Simulation summary

trigonal Ca₃Al₃Si₂NbO₁₄ (P321) was studied in PBEsol, where its volume of the unit cell equals 271.1 Å³ and its number of atoms in the cell equals 23. orthorhombic Rh₂Ca₃Ge₃ (Cmcm) was studied in PBEsol, where its volume of the unit cell equals 647.0 Å³ and its number of formula units Z equals 4. tetragonal CuNiAl (P4mm) was studied in PBEsol, where its volume of the unit cell equals 71.15 Å³ and its number of formula units Z equals 2. Within r2SCAN+rVV10, AgBe2InTe4 (I-4) is found to have a volume of the unit cell of 435.8 Å³ and a number of atoms in the cell of 16. hexagonal PdNiPt₈La₂ (P6/mmm) was studied in r2SCAN, where its volume of the unit cell (Z = 2) equals 435.8 Å³. monoclinic AlIn₂BAs₄ (Cm) was studied in PET-OMAD-S (machine-learned potential), where its volume of the unit cell equals 364.1 Å³ and its number of formula units Z equals 2. Within r2SCAN, cubic NaSbF₆ (Fm-3m) is found to have a volume of the unit cell of 575.0 Å³, a number of formula units Z of 4 and a volume per atom of 17.97 Å³. orthorhombic MoWO₆ (Pmma) was studied in PET-OMat-S (machine-learned potential), where its volume of the unit cell (16 atoms) equals 229.1 Å³. Within PET-MAD-S 1.6 (machine-learned potential), wurtzite MgO is found to have a volume of the unit cell of 47.17 Å³ and a number of atoms in the cell of 4. Within r2SCAN, TiIr2 (Cmcm) is found to have a volume of the unit cell (Z = 4) of 175.2 Å³. rock-salt PbTe (Fm-3m) was studied in GFN1-xTB (tight binding), where its volume of the unit cell equals 241.1 Å³, its number of formula units Z equals 4 and its volume per atom equals 30.14 Å³. trigonal Mn₈NbTa₃ (P3m1) was studied in r2SCAN, where its volume of the unit cell (12 atoms) equals 172.3 Å³ and its volume per atom equals 14.36 Å³. Within r2SCAN, tetragonal TlAu₂Sc₂ (P4/mbm) is found to have a volume of the unit cell of 205.5 Å³ and a number of atoms in the cell of 10. Ca2Mg3Cu (R-3m) was studied in PET-OMAD-S (machine-learned potential), where its volume of the unit cell (hexagonal axes) equals 439.3 Å³, its number of atoms in the cell equals 18 and its volume per atom equals 24.40 Å³. Within MACE-MPA-0 (machine-learned potential), rhombohedral Co₄MoTi₃ (R-3m) is found to have a volume of the unit cell (hexagonal axes, 24 atoms) of 316.9 Å³ and a volume per atom of 13.21 Å³. tetragonal CuNiLaSi₂ (I-4m2) was studied in PET-MAD-S 1.6 (machine-learned potential), where its volume of the unit cell (Z = 2) equals 164.6 Å³. trigonal ZnMgSSe (P3m1) was studied in r2SCAN, where its volume of the unit cell equals 181.6 Å³ and its number of formula units Z equals 2. Within r2SCAN, trigonal Pb₂SrS₃ (P-3m1) is found to have a volume of the unit cell of 162.6 Å³, a number of atoms in the cell of 6 and a volume per atom of 27.11 Å³. triclinic NbVO₅ (P1) was studied in PBE, where its volume of the unit cell (Z = 1) equals 94.68 Å³. Within PBE, LiAu2As2 (I4/mmm) is found to have a volume of the unit cell of 213.4 Å³ and a number of atoms in the cell of 10. Nb2In5 (P4/mbm) was studied in r2SCAN, where its volume of the unit cell equals 303.2 Å³ and its number of formula units Z equals 2. tetragonal CoNa₃O₂ (P4₂/mnm) was studied in PBEsol, where its volume of the unit cell (24 atoms) equals 399.1 Å³ and its volume per atom equals 16.63 Å³. triclinic GaAl₃Li₄O₈ (P1) was studied in PBEsol, where its volume of the unit cell equals 164.5 Å³ and its number of formula units Z equals 1. Within PBEsol, triclinic Sn₂GeSiO₈ (P-1) is found to have a volume of the unit cell of 123.3 Å³ and a number of formula units Z of 1.